PBEsol run on antifluorite Li2Te [Fm-3m], at 1.5 GPa finished: wavenumber of the lowest-lying optical phonon at the Brillouin zone centre (negative if imaginary) = 283.3 cm-1, direction-averaged lattice contribution to the thermal conductivity at 300 K = 11.30 W/m·K, directionally averaged lattice thermal conductivity at 300 K without isotope scattering = 12.38 W/m·K